Calculated properties

We ran r2SCAN on CuZn3Zr3 [No. 44] and found that its cell volume is 248.1 Å³, its number of atoms in the cell is 14 and its volume per atom is 17.72 Å³.
When CrF4Rb2 [No. 139] is calculated with HSE06, the cell volume is 255.0 Å³, the number of formula units Z is 2 and the volume per atom is 18.21 Å³.
When TiZrGeSi3 [C222] is calculated with PBEsol, the cell volume is 370.9 Å³, the number of formula units Z is 4 and the volume per atom is 15.45 Å³.
We ran HSE06+D3 on O6Pt2Sn [No. 12] and found that its cell volume (Z = 2) is 221.4 Å³ and its volume per atom is 12.30 Å³.
We ran GAM on Sr2RhAuC [P4/mmm] and found that its cell volume is 122.4 Å³ and its number of atoms in the cell is 5.
When In2AlGaS2TeSe [Pm] is calculated with LDA, the cell volume is 188.3 Å³ and the number of formula units Z is 1.
We ran vdW-DF-cx on NbPdTe5 [Cmcm] and found that its cell volume (28 atoms) is 756.3 Å³ and its volume per atom is 27.01 Å³.
When GeO5SnZn [No. 15] is calculated with SevenNet-0 (machine-learned potential), the cell volume is 433.0 Å³ and the number of formula units Z is 4.
When Sr15CaCo8Nb8O48 [Cm] is calculated with r²SCAN+U, the cell volume is 1872 Å³ and the number of formula units Z is 2.
We ran r2SCAN on Ca2Ga2HLiN2 [No. 139] and found that its cell volume is 233.8 Å³ and its number of formula units Z is 2.
When MnP-type palladium monosilicide [No. 62] is calculated with AM05, the cell volume (8 atoms) is 115.9 Å³ and the volume per atom is 14.48 Å³.
When platinum is calculated with PBEsol, the cell volume is 59.91 Å³ and the number of atoms in the cell is 4.
We ran HSE06 on InPt2 [No. 194] and found that its cell volume is 101.1 Å³ and its number of atoms in the cell is 6.
When TiMo2Te6 [C2/m] is calculated with r²SCAN+rVV10, the cell volume (Z = 2) is 479.2 Å³.
We ran r2SCAN on NbZn [P4/nmm] and found that its cell volume is 66.69 Å³ and its number of formula units Z is 2.
When Ca2Pt2Zn [Immm] is calculated with HSE06, the cell volume (10 atoms) is 211.9 Å³.
We ran r²SCAN+rVV10 on AlHSe [No. 5] and found that its cell volume is 202.9 Å³, its number of atoms in the cell is 12 and its volume per atom is 16.91 Å³.
When InZr3N5 [Cmcm] is calculated with r2SCAN, the cell volume is 456.8 Å³ and the number of atoms in the cell is 36.
We ran SevenNet-0 (machine-learned potential) on LaScO3 [P2/m] and found that its cell volume is 143.4 Å³, its number of atoms in the cell is 10 and its volume per atom is 14.34 Å³.
When BrF2IO2Sn4 [No. 53] is calculated with r2SCAN, the cell volume (Z = 2) is 426.6 Å³.
We ran PET-OMat-S (machine-learned potential) on magnesium boronitride [No. 123] and found that its cell volume is 76.40 Å³ and its number of formula units Z is 1.
When delafossite silver aluminium oxide [No. 166] is calculated with SCAN+rVV10, the cell volume (hexagonal axes) is 130.4 Å³ and the number of formula units Z is 3.
When Co5Pd3 [No. 160] is calculated with PET-OMat-S (machine-learned potential), the cell volume (hexagonal axes, Z = 3) is 306.0 Å³.
When AuCu2Hf3 [No. 123] is calculated with HSE06, the cell volume is 107.1 Å³, the number of formula units Z is 1 and the volume per atom is 17.86 Å³.